Task: estimate the r²SCAN shifted to the HSE06 gap result for AgSrGe2O6 [C2/c].
Answer: calculated absorption onset relative to the band gap 0.05 eV, optical absorption edge at 10 μm⁻¹ (direct transitions only) 2.07 eV, α_direct at λ = 589 nm 23 per μm and ideal solar cell efficiency for a 0.5 μm thick absorber with direct absorption only 18.9 %

Q: What does r²SCAN shifted to the HSE06 gap + SOC give for PbS [P63/mmc]?
A: The calculated absorption onset relative to the band gap is 0.04 eV, the optical absorption edge at 10 μm⁻¹ (direct transitions only) is 1.92 eV and the ideal solar cell efficiency for a 0.5 μm thick absorber with direct absorption only is 31.8 %.

Task: estimate the r²SCAN shifted to the HSE06 gap + SOC result for ZrAuRbTe3 [P21/m].
Answer: calculated absorption onset relative to the band gap 0.34 eV, optical absorption edge at 10 μm⁻¹ (direct transitions only) 1.91 eV, α_direct at λ = 589 nm 15 per μm and ideal solar cell efficiency for a 0.5 μm thick absorber with direct absorption only 7.6 %

Q: What does r²SCAN+U shifted to the HSE06 gap give for Cu2CoGaO4 [P-3m1]?
A: The calculated absorption onset relative to the band gap is 0.58 eV, the optical absorption edge at 10 μm⁻¹ (direct transitions only) is 3.13 eV, the α_direct at λ = 589 nm is 0.00 per μm and the ideal solar cell efficiency for a 0.5 μm thick absorber with direct absorption only is 2.5 %.

Q: What does r²SCAN+rVV10 shifted to the HSE06 gap give for GaCsSbH [P3m1]?
A: The calculated absorption onset relative to the band gap is 0.01 eV, the optical absorption edge at 10 μm⁻¹ (direct transitions only) is 1.74 eV, the α_direct at λ = 589 nm is 11 per μm and the ideal solar cell efficiency for a 0.5 μm thick absorber with direct absorption only is 33.0 %.

Q: What does r²SCAN+rVV10 shifted to the HSE06 gap give for ThAuRbTe3 [Cmcm]?
A: The calculated absorption onset relative to the band gap is 0.47 eV, the optical absorption edge at 10 μm⁻¹ (direct transitions only) is 2.66 eV, the α_direct at λ = 589 nm is 2.2 per μm and the ideal solar cell efficiency for a 0.5 μm thick absorber with direct absorption only is 19.8 %.

Q: What does r²SCAN shifted to the HSE06 gap give for Mg3YP3 [P63/mmc]?
A: The calculated absorption onset relative to the band gap is 1.01 eV, the optical absorption edge at 10 μm⁻¹ (direct transitions only) is 2.61 eV, the α_direct at λ = 589 nm is 0.00 per μm and the ideal solar cell efficiency for a 0.5 μm thick absorber with direct absorption only is 7.7 %.

Task: estimate the r²SCAN shifted to the HSE06 gap result for copper antimony disulfide (CuSbS2) [Cc].
Answer: calculated absorption onset relative to the band gap 0.07 eV, optical absorption edge at 10 μm⁻¹ (direct transitions only) 2.08 eV, α_direct at λ = 589 nm 11 per μm and ideal solar cell efficiency for a 0.5 μm thick absorber with direct absorption only 28.0 %

Task: estimate the r²SCAN+U shifted to the HSE06 gap result for IrGaFeO6 [P-31c].
Answer: calculated absorption onset relative to the band gap 0.01 eV, optical absorption edge at 10 μm⁻¹ (direct transitions only) 1.58 eV, α_direct at λ = 589 nm 43 per μm and ideal solar cell efficiency for a 0.5 μm thick absorber with direct absorption only 32.5 %

Q: What does r²SCAN shifted to the HSE06 gap + SOC give for UFr4S5 [I4]?
A: The calculated absorption onset relative to the band gap is 0.10 eV, the optical absorption edge at 10 μm⁻¹ (direct transitions only) is 2.78 eV, the α_direct at λ = 589 nm is 3.3 per μm and the ideal solar cell efficiency for a 0.5 μm thick absorber with direct absorption only is 17.7 %.

Task: estimate the r²SCAN shifted to the HSE06 gap result for Cd2TlSbO6 [R3].
Answer: calculated absorption onset relative to the band gap 0.71 eV, optical absorption edge at 10 μm⁻¹ (direct transitions only) 2.95 eV, α_direct at λ = 589 nm 0.75 per μm and ideal solar cell efficiency for a 0.5 μm thick absorber with direct absorption only 16.1 %

Task: estimate the r²SCAN shifted to the HSE06 gap result for CuSr2O2F2 [I4/mmm].
Answer: calculated absorption onset relative to the band gap 1.02 eV, optical absorption edge at 10 μm⁻¹ (direct transitions only) 3.25 eV, α_direct at λ = 589 nm 0.00 per μm and ideal solar cell efficiency for a 0.5 μm thick absorber with direct absorption only 1.6 %

Q: What does r²SCAN+rVV10 shifted to the HSE06 gap give for PtRb2Br2Cl4 [I4/mmm]?
A: The calculated absorption onset relative to the band gap is 0.74 eV, the optical absorption edge at 10 μm⁻¹ (direct transitions only) is 3.47 eV, the α_direct at λ = 589 nm is 0.00 per μm and the ideal solar cell efficiency for a 0.5 μm thick absorber with direct absorption only is 2.8 %.

Q: What does r²SCAN+rVV10 shifted to the HSE06 gap give for BiEuFr [P4/nmm]?
A: The calculated absorption onset relative to the band gap is 0.25 eV, the optical absorption edge at 10 μm⁻¹ (direct transitions only) is 1.66 eV, the α_direct at λ = 589 nm is 7.3 per μm and the ideal solar cell efficiency for a 0.5 μm thick absorber with direct absorption only is 25.3 %.

Task: estimate the r²SCAN+U shifted to the HSE06 gap result for PuNiCs2O6 [C2/m].
Answer: calculated absorption onset relative to the band gap 0.20 eV, optical absorption edge at 10 μm⁻¹ (direct transitions only) 2.25 eV, α_direct at λ = 589 nm 0.036 per μm and ideal solar cell efficiency for a 0.5 μm thick absorber with direct absorption only 15.7 %

Task: estimate the r²SCAN+rVV10 shifted to the HSE06 gap result for HgKI [P4/nmm].
Answer: calculated absorption onset relative to the band gap 1.58 eV, optical absorption edge at 10 μm⁻¹ (direct transitions only) 2.66 eV, α_direct at λ = 589 nm 0.00 per μm and ideal solar cell efficiency for a 0.5 μm thick absorber with direct absorption only 3.2 %

Task: estimate the r²SCAN+rVV10 shifted to the HSE06 gap result for C13H10Cl2N2PdS [P-1].
Answer: calculated absorption onset relative to the band gap 0.04 eV, optical absorption edge at 10 μm⁻¹ (direct transitions only) 2.54 eV, α_direct at λ = 589 nm 0.00 per μm and ideal solar cell efficiency for a 0.5 μm thick absorber with direct absorption only 15.4 %

Q: What does r²SCAN shifted to the HSE06 gap give for Cu2ZnTiS4 [I-42m]?
A: The calculated absorption onset relative to the band gap is 0.27 eV, the optical absorption edge at 10 μm⁻¹ (direct transitions only) is 2.33 eV, the α_direct at λ = 589 nm is 3.5 per μm and the ideal solar cell efficiency for a 0.5 μm thick absorber with direct absorption only is 20.3 %.

Q: What does r²SCAN+U shifted to the HSE06 gap give for CrSrNaO4 [P21/m]?
A: The calculated absorption onset relative to the band gap is 0.04 eV, the α_direct at λ = 589 nm is 0.00 per μm and the ideal solar cell efficiency for a 0.5 μm thick absorber with direct absorption only is 7.0 %.

Q: What does r²SCAN shifted to the HSE06 gap give for MnY4S7 [Cm]?
A: The calculated absorption onset relative to the band gap is 0.79 eV, the optical absorption edge at 10 μm⁻¹ (direct transitions only) is 3.59 eV, the α_direct at λ = 589 nm is 0.39 per μm and the ideal solar cell efficiency for a 0.5 μm thick absorber with direct absorption only is 11.5 %.

Task: estimate the r²SCAN shifted to the HSE06 gap result for K2C3O5N4 [P21/c].
Answer: calculated absorption onset relative to the band gap 0.00 eV, optical absorption edge at 10 μm⁻¹ (direct transitions only) 2.68 eV, α_direct at λ = 589 nm 0.00 per μm and ideal solar cell efficiency for a 0.5 μm thick absorber with direct absorption only 9.4 %

Task: estimate the r²SCAN+rVV10 shifted to the HSE06 gap result for C11H12N4S2 [P-1].
Answer: calculated absorption onset relative to the band gap 0.10 eV, optical absorption edge at 10 μm⁻¹ (direct transitions only) 2.93 eV, α_direct at λ = 589 nm 0.00 per μm and ideal solar cell efficiency for a 0.5 μm thick absorber with direct absorption only 5.4 %

Q: What does r²SCAN+rVV10 shifted to the HSE06 gap give for ordered K1.5Na0.5ZrTe3 [C2/m]?
A: The calculated absorption onset relative to the band gap is 0.34 eV, the optical absorption edge at 10 μm⁻¹ (direct transitions only) is 1.95 eV, the α_direct at λ = 589 nm is 37 per μm and the ideal solar cell efficiency for a 0.5 μm thick absorber with direct absorption only is 20.4 %.

Q: What does r²SCAN+rVV10 shifted to the HSE06 gap give for Ba3Na3Sb2As [P-62m]?
A: The calculated absorption onset relative to the band gap is 0.20 eV, the optical absorption edge at 10 μm⁻¹ (direct transitions only) is 2.00 eV, the α_direct at λ = 589 nm is 10 per μm and the ideal solar cell efficiency for a 0.5 μm thick absorber with direct absorption only is 27.6 %.